First-principles data

Sr2CuFeO3S (P4/nmm) was studied in r2SCAN meta-GGA, where its mean Bader basin volume (Sr) equals 16.4 Å³, its mean Bader basin volume (Cu) equals 12.5 Å³, its mean Bader basin volume (Fe) equals 8.3 Å³, its mean Bader basin volume (O) equals 13.8 Å³ and its mean Bader basin volume (S) equals 23.2 Å³.
SrCaPCl (P3m1) was studied in r²SCAN+rVV10, where its electrons per atom (filled shells, P 3p) equals 5.0, its band centre from the valence band top (filled shells, P 3p) equals -0.57 eV, its electrons per atom (filled shells, Cl 3p) equals 5.8 and its band centre from the valence band top (filled shells, Cl 3p) equals -4.43 eV.
Sn3AgHf5 (P6_3/mcm, No. 193) was studied in GGA-PBEsol, where its net magnetic moment equals 0.00 μB per atom.
Within r2SCAN meta-GGA, Al3Ga3N4As2 (P3m1, No. 156) (on the lattice of Ga3Al3N4P2) is found to have a density of states within about 0.4 eV of the Fermi level of 0.103 states/eV per atom.